- Fe2Co3 [I4/mmm], (103) surface plane: r²SCAN surface energy 2.9 J/m2
- Ca6AuAg [I4/mmm], (100) surface plane, d_slab = 10.4 Å: r²SCAN surface energy 0.6 J/m2
- ordered InSb0.5As0.5 [P-4m2], (112) surface plane: r²SCAN surface energy 0.5 J/m2
- MgGdAg [P-62m], (10-10) surface plane, d_slab = 6.6 Å: PBEsol (remark: not the ground state; doubtful: the cell's symmetry or starting geometry may have kept it from a lower structure) surface energy 1.5 J/m2
- CsGaF3 [Fm-3m], (111) surface: r²SCAN+rVV10 surface energy 0.2 J/m2
- Ga2SnTe [I-42d], (110) surface plane, outermost layer a half layer of Ga2SnTe, subsurface Ga2SnTe and Ga2SnTe: r²SCAN+rVV10 surface energy 0.7 J/m2
- YMgAu2 [Fm-3m], (100) surface plane, outermost layer a half layer of Au, subsurface YMg: r²SCAN surface energy 1.3 J/m2
- Ag2MgSiTeS3 [Cm], (111) surface plane: r²SCAN surface energy 0.4 J/m2
- Hf2NiC [Cmcm], (001) surface, 10.1 Å film: PBEsol surface energy 2.7 J/m2
- WN2 [Fd-3m], (100) surface plane: r²SCAN (remark: may be polar) surface energy 2.2 J/m2
- half-Heusler TiNiGe, (331) surface plane, spin-unpolarized: r²SCAN (remark: may be polar) surface energy 2.4 J/m2
- Bi2InSbTe6 [Imm2], (010) surface, 6.3 Å film: MACE-MPA-0 (machine-learned potential) surface energy 0.1 J/m2